Formula & Space group & Method & Result \\
\hline
CuMg$_2$GaSe$_4$ & No. 121 & DFT (r2SCAN) & average vibrational frequency of the copper atoms 105 cm-1; average vibrational frequency of the magnesium atoms 254 cm-1; average vibrational frequency of the gallium atoms 173 cm-1; average vibrational frequency of the selenium atoms 148 cm-1 \\
KCa(CO$_3$)F & No. 187 & DFT (r2SCAN) & average vibrational frequency of the potassium atoms 134 cm-1; average vibrational frequency of the calcium atoms 213 cm-1; average vibrational frequency of the carbon atoms 1017 cm-1; average vibrational frequency of the oxygen atoms 481 cm-1; average vibrational frequency of the fluorine atoms 211 cm-1 \\
CaAl$_2$Si$_2$ & No. 164 & DFT (r2SCAN) & average vibrational frequency of the calcium atoms 163 cm-1; average vibrational frequency of the aluminum atoms 259 cm-1; average vibrational frequency of the silicon atoms 279 cm-1 \\
Fe$_2$In$_2$O$_7$ & No. 227 & r2SCAN+U & ⟨ω$_{ph}$⟩ 310 cm-1; Debye temperature Θ$_D$ based on the mean phonon frequency ⟨ω⟩ 595 K; largest phonon band gap 0 cm-1; zero-point energy (ZPE) 57.6 meV per atom; constant-volume specific heat (Cv, 298 K) 0.490 J/g·K \\
NbS$_2$Br$_2$ & No. 2 & r2SCAN+rVV10 & average vibrational frequency of the niobium atoms 226 cm-1; average vibrational frequency of the sulfur atoms 291 cm-1; average vibrational frequency of the bromine atoms 126 cm-1 \\
MgCoSnO4 & Imma & r2SCAN+U & average vibrational frequency of the magnesium atoms 329 cm-1; average vibrational frequency of the cobalt atoms 214 cm-1; average vibrational frequency of the tin atoms 213 cm-1; average vibrational frequency of the oxygen atoms 448 cm-1 \\
Zr2Ti2C3 & C2/m & DFT (r2SCAN) & average vibrational frequency of the zirconium atoms 208 cm-1; average vibrational frequency of the titanium atoms 284 cm-1; average vibrational frequency of the carbon atoms 546 cm-1 \\
O3-NaRhO2 & R-3m & DFT (r2SCAN) & average vibrational frequency of the sodium atoms 224 cm-1; average vibrational frequency of the rhodium atoms 254 cm-1; average vibrational frequency of the oxygen atoms 469 cm-1 \\
TiMnIrSn & No. 216 & DFT (r2SCAN) & average vibrational frequency of the titanium atoms 204 cm-1; average vibrational frequency of the manganese atoms 163 cm-1; average vibrational frequency of the iridium atoms 94 cm-1; average vibrational frequency of the tin atoms 149 cm-1 \\
Sr6GaN5 & P63/mcm & DFT (r2SCAN) & average vibrational frequency of the strontium atoms 131 cm-1; average vibrational frequency of the gallium atoms 218 cm-1; average vibrational frequency of the nitrogen atoms 354 cm-1 \\
VO2 & Pnma & r2SCAN+U & average vibrational frequency of the vanadium atoms 365 cm-1; average vibrational frequency of the oxygen atoms 436 cm-1 \\
Sr2GaAlSe5 & Cmc21 & r2SCAN+rVV10 & average vibrational frequency of the strontium atoms 111 cm-1; average vibrational frequency of the gallium atoms 181 cm-1; average vibrational frequency of the aluminum atoms 243 cm-1; average vibrational frequency of the selenium atoms 137 cm-1 \\
MnPdTiSe$_4$ & No. 8 & DFT (r2SCAN) & average vibrational frequency of the manganese atoms 143 cm-1; average vibrational frequency of the palladium atoms 105 cm-1; average vibrational frequency of the titanium atoms 199 cm-1; average vibrational frequency of the selenium atoms 138 cm-1 \\
MnCoAl2 & P4/mmm & DFT (r2SCAN) & average vibrational frequency of the manganese atoms 205 cm-1; average vibrational frequency of the cobalt atoms 220 cm-1; average vibrational frequency of the aluminum atoms 312 cm-1 \\
ZnMoN$_2$ & No. 186 & DFT (r2SCAN) & ⟨ω$_{ph}$⟩ 405 cm-1; Debye temperature Θ$_D$ based on the mean phonon frequency ⟨ω⟩ 776 K; largest phonon band gap 121 cm-1; zero-point energy (ZPE) 75.2 meV per atom; constant-volume specific heat (Cv, 298 K) 0.378 J/g·K \\
Ti$_5$Al$_2$C$_3$ MAX phase & - & DFT (r2SCAN) & average vibrational frequency of the titanium atoms 295 cm-1; average vibrational frequency of the aluminum atoms 222 cm-1; average vibrational frequency of the carbon atoms 606 cm-1 \\